{"compound": "AlBiS3", "space_group": "P3m1", "method": "LDA", "unit cell volume (Z = 1) [Å³]": 114.8, "volume per atom [Å³]": 22.97}
{"compound": "Nb3Hf2C2N3", "space_group": "C2/m", "method": "PET-OMAD-S (machine-learned potential)", "unit cell volume [Å³]": 223.2, "number of atoms in the cell": 20, "volume per atom [Å³]": 11.16}
{"compound": "AlAuInCa", "space_group": "Cmc21", "method": "r2SCAN+SOC", "cell volume [Å³]": 344.9, "number of formula units Z": 4}
{"compound": "CsLiCdS2", "space_group": "I-4m2", "method": "WC", "unit-cell volume [Å³]": 249.5, "number of atoms in the cell": 10}
{"compound": "AuInCa4N2", "space_group": "Amm2", "method": "WC", "cell volume [Å³]": 324.6, "number of formula units Z": 2, "volume per atom [Å³]": 20.29}
{"compound": "Ta2KS4", "space_group": "Pmmn", "method": "r2SCAN", "unit-cell volume (28 atoms) [Å³]": 631.1}
{"compound": "AlSc5N6", "space_group": "R3", "method": "PBE", "unit cell volume (hexagonal axes) [Å³]": 467.4, "number of formula units Z": 3, "volume per atom [Å³]": 12.98}
{"compound": "NbTaFe2O8", "space_group": "Imm2", "method": "PBEsol", "remark": "not the ground state", "cell volume V (24 atoms) [Å³]": 267.0, "volume per atom [Å³]": 11.12}
{"compound": "wurtzite indium nitride", "space_group": "P63mc", "method": "PET-MAD-S 1.6+D3(BJ) (machine-learned potential)", "unit cell volume (4 atoms) [Å³]": 61.61}
{"compound": "SnGa2ZnAs4", "space_group": "I-4", "method": "r2SCAN+rVV10", "unit cell volume (Z = 2) [Å³]": 379.0}
{"compound": "ScHO2", "space_group": "Cmc21", "method": "PET-MAD-S 1.6+D3(BJ) (machine-learned potential)", "unit-cell volume (16 atoms) [Å³]": 166.0}
{"compound": "rhombohedral bismuth ferrite", "method": "BLYP", "unit cell volume (hexagonal axes, 30 atoms) [Å³]": 408.0}